Within PBEsol, Ba<sub>2</sub>Al<sub>3</sub>InO<sub>8</sub> in P3 is found to have an electron band mass of 0.46 m0.
Fe on Ga's site next to interstitial N in wurtzite GaN in P63mc was studied in HSE06, where its binding energy (positive = bound) for Fe<sub>Ga</sub>[0] + N<sub>i</sub>[2+] -> (Fe<sub>Ga</sub>–N<sub>i</sub>)[2+] equals 0.58 eV, its binding energy (positive = bound) for Fe<sub>Ga</sub>[0] + N<sub>i</sub>[+] -> (Fe<sub>Ga</sub>–N<sub>i</sub>)[+] equals 0.64 eV, its binding energy (positive = bound) for Fe<sub>Ga</sub>[0] + N<sub>i</sub>[0] -> (Fe<sub>Ga</sub>–N<sub>i</sub>)[0] equals 1.05 eV and its binding energy (positive = bound) for Fe<sub>Ga</sub>[0] + N<sub>i</sub>[-] -> (Fe<sub>Ga</sub>–N<sub>i</sub>)[-] equals 1.05 eV.
Sr<sub>3</sub>Rh<sub>2</sub>Cu in R-3c was studied in r2SCAN, where its electric field gradient V<sub>zz</sub> at Sr equals 5.51 ×10²¹ V/m², its electric field gradient asymmetry η at the strontium nucleus equals 0.10, its Sr quadrupolar coupling constant C<sub>Q</sub> (absolute value) equals 40.7 MHz, its highest Sr NQR frequency equals 6.77 MHz, its electric field gradient V<sub>zz</sub> at Rh equals -2.12 ×10²¹ V/m² and its electric field gradient asymmetry η at the rhodium nucleus equals 0.00.
Within r2SCAN+rVV10 and r2SCAN, Mg<sub>2</sub>CdSeS<sub>2</sub> in Cmc2<sub>1</sub> is found to have an averaged LO-phonon energy E<sub>LO</sub> of 40 meV.
α-GaGeTe(0001) with a zircon-type calcium chromate (100) overlayer was studied in r2SCAN+rVV10 with HSE06 band edges, where its valence-band edge of the film above that of the substrate equals -3.52 eV and its conduction-band edge of the film above that of the substrate equals -0.77 eV.
GaTaO<sub>4</sub> in Pna2<sub>1</sub> was studied in r2SCAN, where its elastic constant C<sub>11</sub> equals 300 GPa, its elastic constant C<sub>12</sub> equals 161 GPa, its elastic constant C<sub>13</sub> equals 133 GPa, its elastic constant C<sub>22</sub> equals 332 GPa, its elastic constant C<sub>23</sub> equals 181 GPa and its elastic constant C<sub>33</sub> equals 360 GPa.
Within HSE06, CdHg<sub>2</sub>ZnTe<sub>4</sub> in P-42m is found to have a computed largest gap near E<sub>F</sub> of 0.861 eV and a computed energy of the lowest unoccupied state relative to the highest occupied state of 0.861 eV.
Sr vacancy in SrBe2N2 in I4/mcm was studied in r2SCAN with HSE06 band edges (remark: further charges may be stable), where its N<sub>unpaired</sub> (q = -1) equals 1 and its N<sub>unpaired</sub> (q = -2) equals 0.00.
NaAl<sub>2</sub>Br<sub>8</sub> in C2/m was studied in HSE06, where its computed band gap equals 0.00 eV.
Within HSE06, nitrogen replacing oxygen (N<sub>O</sub>) in monoclinic Sr<sub>2</sub>CaWO<sub>6</sub> (crystallographic site 4e, x/a = 0.27, y/b = 0.73, z/c = 0.45) is found to have a transition level ε(3+/2+) measured from the VBM of 0.94 eV, a transition level ε(3+/2+) measured down from the CBM of 3.68 eV, a transition level ε(2+/+) measured from the VBM of 2.03 eV, a transition level ε(2+/+) measured down from the CBM of 2.60 eV, a transition level ε(+/-) measured from the VBM of 2.06 eV and a transition level ε(+/-) measured down from the CBM of 2.56 eV.
Within r2SCAN, GeTeF<sub>6</sub> in R-3 is found to have a hole effective mass m<sub>h</sub>* harmonically averaged over directions of 0.171 m0.
monoclinic LSO(11-1) covered by orthorhombic Pd<sub>3</sub>Te<sub>2</sub>(010) was studied in r2SCAN+rVV10, where its minimum distance across the interface d<sub>min</sub> equals 2.17 angstrom and its interfacial dipole energy equals 0.925 eV.
Within r2SCAN, Ti2Pd8Au in C2/m is found to have an electric field gradient V<sub>zz</sub> at Ti of 0.78 ×10²¹ V/m², an electric field gradient asymmetry η at the titanium nucleus of 0.80, a Ti quadrupolar coupling constant C<sub>Q</sub> (absolute value) of 4.66 MHz and a highest Ti NQR frequency of 0.931 MHz.
Ag<sub>3</sub>SnAs<sub>7</sub> in P2<sub>1</sub>/m was studied in r2SCAN, where its electric field gradient V<sub>zz</sub> at Sn equals -10.8 ×10²¹ V/m² and its electric field gradient asymmetry η at the tin nucleus equals 0.43.
monoclinic Zn<sub>3</sub>Mo<sub>2</sub>O<sub>9</sub>(001) covered by α-MoGe<sub>2</sub>(001) was studied in r2SCAN+rVV10, where its minimum distance across the interface d<sub>min</sub> equals 1.91 angstrom and its interfacial dipole energy equals -0.12 eV.
Sc<sub>5</sub>Hf<sub>2</sub>N<sub>7</sub> in C2/m was studied in r2SCAN, where its minimum plasma energy over polarizations equals 5.04 eV, its intermediate-to-maximum principal plasma frequency ratio equals 0.93, its α<sub>sol</sub> (flat surface) equals 42 %, its daylight transmittance at a film thickness of 10 nm equals 95 %, its Q<sub>LSP</sub> (−ε′/ε″) at 633 nm equals 0.34 and its 633 nm reflectivity equals 29 %.